{"compound": "Sr6YFe(BO3)6", "space_group": "R-3", "method": "r2SCAN+U", "elastic constant C15 [GPa]": 7.6}
{"compound": "monoclinic Nb2TaSiGe5", "space_group": "C2, #5", "method": "HSE06", "density of states within about 0.2 eV of the Fermi energy [states/eV per atom]": 0.308}
{"compound": "tetragonal strontium copper oxychloride (Sr2CuO2Cl2)", "space_group": "I4/mmm, #139", "system": "at 600 K", "method": "r2SCAN", "cubic anharmonicity of the forces at classical thermal amplitudes as a percentage of the harmonic term": 25, "percentage share of four-phonon interactions in the scattering of heat-conducting phonons": 15, "tunnelling contribution as a percentage of thermal conductivity": 13}
{"compound": "monoclinic NdCrOSeS", "space_group": "C2/m, #12", "system": "temperature: 300", "method": "HSE06", "remark": "without scattering by spins", "lattice contribution to the thermal conductivity at 300 K, maximum over all directions (Boltzmann transport, HSE06) [W/(m·K)]": 10.76, "directionally averaged lattice thermal conductivity κL of the isotopically pure crystal at 300 K from the HSE06 phonon BTE [W/(m·K)]": 7.88, "κph(300 K) along a from HSE06 Boltzmann transport calculations [W/(m·K)]": 6.37, "lattice thermal conductivity along the b axis at 300 K from the Boltzmann transport equation with HSE06 [W/(m·K)]": 10.76, "lattice thermal conductivity along the c axis at 300 K (BTE, HSE06) [W/(m·K)]": 5.63}